At the HSE06 + SOC level, a Si$_{0.71875}$Ge$_{0.15625}$Sn$_{0.125}$/Si$_{0.78125}$Ge$_{0.15625}$Sn$_{0.0625}$ heterostructure, strained to Si$_{0.875}$Sn$_{0.125}$ (001) shows a conduction band offset of Si$_{0.78125}$Ge$_{0.15625}$Sn$_{0.0625}$ with respect to Si$_{0.71875}$Ge$_{0.15625}$Sn$_{0.125}$ of -0.129 eV, a valence band offset of Si$_{0.71875}$Ge$_{0.15625}$Sn$_{0.125}$ with respect to Si$_{0.78125}$Ge$_{0.15625}$Sn$_{0.0625}$ of 0.154 eV, a computed energy gap of Si$_{0.71875}$Ge$_{0.15625}$Sn$_{0.125}$ of 0.826 eV and a computed energy gap of Si$_{0.78125}$Ge$_{0.15625}$Sn$_{0.0625}$ of 0.851 eV.
At the HSE06 + SOC level, a Hg$_{0.375}$Cd$_{0.625}$Te/Hg$_{0.375}$Cd$_{0.625}$S$_{0.3125}$Te$_{0.6875}$ heterostructure, strained to CdTe (110) shows a conduction band offset of Hg$_{0.375}$Cd$_{0.625}$S$_{0.3125}$Te$_{0.6875}$ with respect to Hg$_{0.375}$Cd$_{0.625}$Te of -0.379 eV, a valence band offset of Hg$_{0.375}$Cd$_{0.625}$Te with respect to Hg$_{0.375}$Cd$_{0.625}$S$_{0.3125}$Te$_{0.6875}$ of 0.123 eV, a computed energy gap of Hg$_{0.375}$Cd$_{0.625}$Te of 0.603 eV and a computed energy gap of Hg$_{0.375}$Cd$_{0.625}$S$_{0.3125}$Te$_{0.6875}$ of 0.347 eV.
At the HSE06 + SOC level, Zn0.1875Cd0.8125Se/Cd0.5Mg0.5S0.0625Se0.8125Te0.125 on Zn0.125Cd0.875Se(001) shows a conduction band offset of Cd$_{0.5}$Mg$_{0.5}$S$_{0.0625}$Se$_{0.8125}$Te$_{0.125}$ with respect to Zn$_{0.1875}$Cd$_{0.8125}$Se of 0.523 eV, a valence band offset of Zn$_{0.1875}$Cd$_{0.8125}$Se with respect to Cd$_{0.5}$Mg$_{0.5}$S$_{0.0625}$Se$_{0.8125}$Te$_{0.125}$ of 0.112 eV, a computed energy gap of Zn$_{0.1875}$Cd$_{0.8125}$Se of 1.48 eV and a computed energy gap of Cd$_{0.5}$Mg$_{0.5}$S$_{0.0625}$Se$_{0.8125}$Te$_{0.125}$ of 2.11 eV.
According to a dielectric-dependent hybrid + SOC, a β-Al$_{0.75}$Ga$_{1.25}$O$_3$/β-Al$_{0.5}$Ga$_{1.5}$O$_3$ heterostructure, strained to β-Ga$_2$O$_3$ (010) has a conduction band offset of β-Al$_{0.5}$Ga$_{1.5}$O$_3$ with respect to β-Al$_{0.75}$Ga$_{1.25}$O$_3$ of -0.279 eV, a computed energy gap of β-Al$_{0.75}$Ga$_{1.25}$O$_3$ of 5.781 eV and a computed energy gap of β-Al$_{0.5}$Ga$_{1.5}$O$_3$ of 5.440 eV.